{"formula": "MgOY3", "sg": "Pm-3m, cubic", "xc": "N12", "unit cell volume [Å³]": 109.4, "number of atoms in the cell": 5}
{"formula": "CIrMgMnRu", "sg": "Pmmm, orthorhombic", "xc": "DFT (r2SCAN)", "remark": "not the ground state", "cell volume [Å³]": 65.87, "number of formula units Z": 1}
{"formula": "Mg2Ga2O5", "sg": "C2", "xc": "DFT (r2SCAN)", "unit cell volume [Å³]": 1430, "number of atoms in the cell": 144}
{"formula": "Cl7Mn2Na2", "sg": "C2/m, monoclinic", "xc": "r²SCANh", "unit cell volume (Z = 2) [Å³]": 519.4}
{"formula": "CuAu-ordered GaInSb2", "sg": "P-4m2, tetragonal", "xc": "DFT (PBE)", "conventional cell volume [Å³]": 134.0, "number of formula units Z": 1}
{"formula": "N3SbZn2", "sg": "Cc, monoclinic", "xc": "r²SCAN+rVV10", "volume of the conventional unit cell (24 atoms) [Å³]": 306.7}
{"formula": "BMgNiRh2", "sg": "P2/m, monoclinic", "xc": "DFT (r2SCAN)", "cell volume V [Å³]": 243.4, "number of formula units Z": 4}
{"formula": "AsBePSi", "sg": "Pmm2, orthorhombic", "xc": "LAK", "cell volume V (4 atoms) [Å³]": 72.40, "volume per atom [Å³]": 18.10}
{"formula": "2H-MoTe2", "sg": "P63/mmc", "xc": "DFT (LDA)", "volume of the unit cell (6 atoms) [Å³]": 144.8}
{"formula": "AlCs2F6In", "sg": "Fm-3m, cubic", "xc": "DFT (r2SCAN)", "volume of the unit cell (40 atoms) [Å³]": 730.8}
{"formula": "Au12Mg3Pd", "sg": "P4/mmm, tetragonal", "xc": "DFT (r2SCAN)", "volume of the conventional unit cell (16 atoms) [Å³]": 274.6}
{"formula": "O8TiZr3", "sg": "Amm2, orthorhombic", "xc": "DFT (PBE)", "unit cell volume [Å³]": 270.1, "number of formula units Z": 2}
{"formula": "In3N4Y", "sg": "Cmmm, orthorhombic", "xc": "DFT (PBE)", "volume of the conventional unit cell (Z = 2) [Å³]": 215.7, "volume per atom [Å³]": 13.48}
{"formula": "Au2HgSiTe4", "sg": "I-42m, tetragonal", "xc": "PET-OMat-S (machine-learned potential)", "unit-cell volume (Z = 2) [Å³]": 511.3}
{"formula": "TaTi4S7Se3", "sg": "P3m1", "xc": "r²SCAN+D3(BJ)", "unit-cell volume (Z = 1) [Å³]": 297.8}
{"formula": "In5GaN5As", "sg": "Cm", "xc": "DFT (PBEsol)", "unit cell volume (Z = 2) [Å³]": 393.3}
{"formula": "SrMnGa2O6", "sg": "P21/c", "xc": "r²SCAN+U", "unit cell volume [Å³]": 516.0, "number of formula units Z": 4}
{"formula": "CaN2Ti", "sg": "Pmmn, orthorhombic", "xc": "DFT (LDA)", "volume of the unit cell [Å³]": 101.4, "number of formula units Z": 2, "volume per atom [Å³]": 12.68}
{"formula": "Rh3Sb2Te6", "sg": "R-3, rhombohedral", "xc": "DFT (r2SCAN)", "volume of the conventional unit cell (hexagonal axes, Z = 3) [Å³]": 826.3}
{"formula": "cristobalite-type BO4P", "xc": "BEEF-vdW", "unit cell volume (12 atoms) [Å³]": 129.7}
{"formula": "Fe8RuS8", "sg": "Fm-3m, cubic", "xc": "DFT (r2SCAN)", "unit-cell volume (68 atoms) [Å³]": 1105}
{"formula": "FeCo2Pd", "sg": "P4mm", "xc": "DFT (PBEsol)", "volume of the unit cell [Å³]": 47.24, "number of formula units Z": 1}
{"formula": "hexagonal Si2V", "xc": "HISS", "unit cell volume (9 atoms) [Å³]": 109.2}
{"formula": "chalcopyrite As2SiZn", "xc": "r²SCAN+D4", "volume of the unit cell [Å³]": 339.5, "number of formula units Z": 4}
{"formula": "La6InPb3", "sg": "Pmm2", "xc": "HISS", "remark": "doubtful: it relaxed to a cell whose proportions differ from the given one's by over 8%", "volume of the conventional unit cell (10 atoms) [Å³]": 345.9, "volume per atom [Å³]": 34.59}
{"formula": "O14Sc7Y3", "sg": "Amm2, orthorhombic", "xc": "DFT (r2SCAN)", "conventional cell volume (Z = 2) [Å³]": 557.8}
{"formula": "Cl2Cs", "sg": "I4/mmm, tetragonal", "xc": "DFT (PBEsol)", "volume of the unit cell (12 atoms) [Å³]": 451.6}
{"formula": "CN2TaW2", "sg": "Amm2, orthorhombic", "xc": "PET-OMat-S (machine-learned potential)", "unit cell volume (Z = 2) [Å³]": 128.0}
{"formula": "CsCl-type CaHg", "xc": "DFT (r2SCAN)", "volume of the unit cell (2 atoms) [Å³]": 53.54}
{"formula": "Ge3Si4Sn", "sg": "P3m1, trigonal", "xc": "GFN1-xTB (tight binding)", "volume of the unit cell [Å³]": 191.8, "number of formula units Z": 1, "volume per atom [Å³]": 23.97}
{"formula": "Pt5In", "sg": "C2/m", "xc": "DFT (r2SCAN)", "cell volume [Å³]": 191.0, "number of formula units Z": 2}
{"formula": "HfV4Zr", "sg": "F-43m, cubic", "xc": "PET-MAD-S 1.6 (machine-learned potential)", "volume of the unit cell [Å³]": 397.2, "number of formula units Z": 4, "volume per atom [Å³]": 16.55}